Computed values

formula  space group  case  theory  remark  room-temperature resistivity [uOhm cm]  observed
HfNbCSb  P63mc  -  r2SCAN  -  23.7  -
ordered TaGe$_{0.5}$Si$_{1.5}$  Cm  -  PBEsol  -  10.3  TaGe0.5Si1.5 (alloy, P6222): resistivity = 73 μΩ cm (298 K)
Fe$_{3}$Co  P4/mmm  -  PBEsol  -  5.4  -
Hf$_{2}$InC MAX phase  -  -  PBEsol + spin-orbit coupling  -  12.0  resistivity = 19 μΩ cm (300 K)
C14 SrMg$_{2}$  P6$_{3}$/mmc  -  r2SCAN  -  23.0  -
LaCuGa$_{3}$  I4mm  -  r2SCAN  -  20.0  -
SrMgZn4  P6/mmm  -  r2SCAN  -  10.1  -
rocksalt NbC  Fm$\bar{3}$m  (110)-plane biaxial strain: +2%, cell clamped out of plane  r2SCAN  doubtful  35.5  unstrained NbC (Fm-3m): resistivity = 19 μΩ cm
SrCu  Cmcm  -  PBEsol  -  12.3  -
ordered CuIn$_{1.5}$Al$_{0.5}$  P$\bar{4}$m2  -  r2SCAN  -  5.5  -
Ta$_{2}$WMoC$_{4}$  P3m1  fixed Ta$_{2}$WMoN$_{4}$ cell  r2SCAN  doubtful  75.8  -
MgLaCuGa$_{2}$  I$\bar{4}$m2  -  r2SCAN  -  20.6  -